r2SCAN run on C3La2N6 (space group C2/m) finished: frequency of the highest polar LO mode = 2223 cm⁻¹
r2SCAN and r2SCAN+rVV10 run on As2Ba4O (space group I4mm) finished: frequency of the highest polar LO mode = 302 cm⁻¹
r2SCAN and HSE06 run on B3GdO6 (space group C2/c) finished: frequency of the highest polar LO mode = 1580 cm⁻¹
r2SCAN run on As2MgO4 (space group P42/mbc) finished: frequency of the highest polar LO mode = 830 cm⁻¹